Calculated properties

Within r2SCAN, Rb4LiCu3F12 (I4/mmm) is found to have an electron density of states mass of 1.7 m_e, an effective density of conduction states at 300 K of 5.7e+19 per cm³, a distance to the next conduction band of its spin of 0.26 eV, a hole mass of 0.90 m_e, a hole density of states mass of 4.8 m_e and an effective density of valence states at 300 K of 2.6e+20 per cm³.
triclinic Eu2(C2O4)(HPO3)2·4H2O (P-1) was studied in r2SCAN, where its electron density of states mass equals 9.7 m_e, its effective density of conduction states at 300 K equals 7.6e+20 per cm³, its distance to the next conduction band of its spin equals 0.00 eV, its distance to the conduction bottom of the other spin equals 3.60 eV, its hole mass equals 7.8 m_e and its hole density of states mass equals 5.8 m_e.
C4H8N10O2 (P-1) was studied in r²SCAN+rVV10, where its electron density of states mass equals 5.8 m_e, its effective density of conduction states at 300 K equals 3.5e+20 per cm³, its distance to the next conduction band equals 0.19 eV, its hole mass equals 49 m_e, its hole density of states mass equals 15 m_e and its effective density of valence states at 300 K equals 1.5e+21 per cm³.
Within r²SCAN+U, monoclinic BaCo2Sn4O11 (C2/c) is found to have an electron density of states mass of 0.29 m_e, an effective density of conduction states at 300 K of 4e+18 per cm³, a distance to the next conduction band of its spin of 1.02 eV, a hole mass of 3.2 m_e, a hole density of states mass of 3.9 m_e and an effective density of valence states at 300 K of 1.9e+20 per cm³.
trigonal CsRbRhF6 (P3m1) was studied in r2SCAN, where its electron density of states mass equals 19 m_e, its effective density of conduction states at 300 K equals 2.1e+21 per cm³, its distance to the next conduction band of its spin equals 2.21 eV, its hole mass equals 32 m_e, its hole density of states mass equals 23 m_e and its effective density of valence states at 300 K equals 2.9e+21 per cm³.
C14H18N4 (Pc) was studied in r²SCAN+rVV10, where its electron density of states mass equals 4.5 m_e, its effective density of conduction states at 300 K equals 2.4e+20 per cm³, its distance to the next conduction band equals 0.06 eV, its hole mass equals 11 m_e, its hole density of states mass equals 7.2 m_e and its effective density of valence states at 300 K equals 4.8e+20 per cm³.
Within r2SCAN, CuCrHfS4 (Cm) is found to have an electron density of states mass of 1.4 m_e, an effective density of conduction states at 300 K of 4.3e+19 per cm³, a distance to the next conduction band of its spin of 0.16 eV, a hole mass of 1.3 m_e, a hole density of states mass of 1.5 m_e and an effective density of valence states at 300 K of 4.8e+19 per cm³.
monoclinic Cs4CdZnPb2 (C2/m) was studied in r2SCAN, where its electron density of states mass equals 0.59 m_e, its effective density of conduction states at 300 K equals 1.1e+19 per cm³, its distance to the next conduction band equals 0.00 eV, its hole mass equals 1.4 m_e, its hole density of states mass equals 1.4 m_e and its effective density of valence states at 300 K equals 4.3e+19 per cm³.
Within r²SCAN+rVV10, C8H14MgN4O8 (P21/c) is found to have an electron density of states mass of 20 m_e, an effective density of conduction states at 300 K of 2.3e+21 per cm³, a distance to the next conduction band of 0.00 eV, a hole mass of 27 m_e, a hole density of states mass of 18 m_e and an effective density of valence states at 300 K of 2e+21 per cm³.
rhombohedral Y7PdBr12 (R-3) was studied in r²SCAN+rVV10, where its electron density of states mass equals 3.4 m_e, its effective density of conduction states at 300 K equals 1.6e+20 per cm³, its distance to the next conduction band of its spin equals 0.03 eV, its hole mass equals 4.0 m_e, its hole density of states mass equals 4.1 m_e and its effective density of valence states at 300 K equals 2.1e+20 per cm³.
orthorhombic BaSr2RhO5 (Immm) was studied in r2SCAN, where its electron density of states mass equals 5.6 m_e, its effective density of conduction states at 300 K equals 3.3e+20 per cm³, its distance to the next conduction band of its spin equals 0.07 eV, its hole mass equals 4.9 m_e, its hole density of states mass equals 9.0 m_e and its effective density of valence states at 300 K equals 6.8e+20 per cm³.
Within r²SCAN+rVV10, triclinic C15H12N4O4S (P-1) is found to have an electron density of states mass of 15 m_e, an effective density of conduction states at 300 K of 1.4e+21 per cm³, a distance to the next conduction band of 0.06 eV, a hole mass of 40 m_e, a hole density of states mass of 14 m_e and an effective density of valence states at 300 K of 1.4e+21 per cm³.
TlRuF5 (C2/c) was studied in r2SCAN, where its electron density of states mass equals 16 m_e, its effective density of conduction states at 300 K equals 1.6e+21 per cm³, its distance to the next conduction band of its spin equals 0.00 eV, its hole mass equals 6.5 m_e, its hole density of states mass equals 9.8 m_e and its effective density of valence states at 300 K equals 7.7e+20 per cm³.
CsEuAsS3 (P21/c) was studied in r²SCAN+rVV10, where its electron density of states mass equals 2.4 m_e, its effective density of conduction states at 300 K equals 9e+19 per cm³, its distance to the next conduction band of its spin equals 0.00 eV, its distance to the conduction bottom of the other spin equals 0.08 eV, its hole density of states mass equals 23 m_e and its effective density of valence states at 300 K equals 2.8e+21 per cm³.
cubic NaPuCl6 (Fm-3m) was studied in r²SCAN+rVV10, where its electron density of states mass equals 18 m_e, its effective density of conduction states at 300 K equals 1.8e+21 per cm³, its distance to the next conduction band of its spin equals 0.26 eV, its hole mass equals 12 m_e, its hole density of states mass equals 7.3 m_e and its effective density of valence states at 300 K equals 5e+20 per cm³.
triclinic C14H13N3 (P-1) was studied in r²SCAN+rVV10, where its electron density of states mass equals 5.9 m_e, its effective density of conduction states at 300 K equals 3.6e+20 per cm³, its distance to the next conduction band equals 0.16 eV, its hole mass equals 8.9 m_e, its hole density of states mass equals 8.6 m_e and its effective density of valence states at 300 K equals 6.3e+20 per cm³.
trigonal SrCaMgBr6 (P-31c) was studied in r²SCAN+rVV10, where its electron density of states mass equals 0.34 m_e, its effective density of conduction states at 300 K equals 4.9e+18 per cm³, its distance to the next conduction band equals 0.55 eV, its hole mass equals 2.5 m_e, its hole density of states mass equals 4.8 m_e and its effective density of valence states at 300 K equals 2.7e+20 per cm³.
monoclinic MgSbO2Br (P21/m) was studied in r²SCAN+rVV10, where its electron density of states mass equals 2.7 m_e, its effective density of conduction states at 300 K equals 1.1e+20 per cm³, its distance to the next conduction band equals 0.30 eV, its hole mass equals 0.87 m_e, its hole density of states mass equals 1.2 m_e and its effective density of valence states at 300 K equals 3.2e+19 per cm³.
hexagonal Zn4InGaO7 (P63/mmc) was studied in r2SCAN, where its electron density of states mass equals 0.23 m_e, its effective density of conduction states at 300 K equals 2.7e+18 per cm³, its distance to the next conduction band equals 0.14 eV, its hole mass equals 2.4 m_e, its hole density of states mass equals 4.6 m_e and its effective density of valence states at 300 K equals 2.5e+20 per cm³.
orthorhombic Tl2PdI2Br2 (Pmm2) was studied in r²SCAN+rVV10, where its electron density of states mass equals 0.79 m_e, its effective density of conduction states at 300 K equals 1.8e+19 per cm³, its distance to the next conduction band equals 2.82 eV, its hole mass equals 0.54 m_e, its hole density of states mass equals 0.51 m_e and its effective density of valence states at 300 K equals 9.1e+18 per cm³.
tetragonal Rb3Mn2Br5Cl2 (I4/mmm) was studied in r²SCAN+U+rVV10, where its electron density of states mass equals 0.48 m_e, its effective density of conduction states at 300 K equals 8.5e+18 per cm³, its distance to the next conduction band of its spin equals 0.11 eV, its hole mass equals 5.9 m_e, its hole density of states mass equals 8.5 m_e and its effective density of valence states at 300 K equals 6.2e+20 per cm³.
monoclinic Ba2Ti6O11N2 (Cm) was studied in r2SCAN, where its electron density of states mass equals 3.9 m_e, its effective density of conduction states at 300 K equals 1.9e+20 per cm³, its distance to the next conduction band equals 0.15 eV, its hole mass equals 2.4 m_e, its hole density of states mass equals 9.1 m_e and its effective density of valence states at 300 K equals 6.9e+20 per cm³.
Within r2SCAN, tetragonal TiNF (P4/nmm) is found to have an electron density of states mass of 1.3 m_e, an effective density of conduction states at 300 K of 3.8e+19 per cm³, a distance to the next conduction band of 2.28 eV, a hole mass of 0.59 m_e, a hole density of states mass of 3.7 m_e and an effective density of valence states at 300 K of 1.8e+20 per cm³.
Within r²SCAN+rVV10, orthorhombic MgH4S2I2 (Cmm2) is found to have an electron density of states mass of 1.8 m_e, an effective density of conduction states at 300 K of 5.8e+19 per cm³, a distance to the next conduction band of 0.01 eV, a hole mass of 0.99 m_e, a hole density of states mass of 1.2 m_e and an effective density of valence states at 300 K of 3.5e+19 per cm³.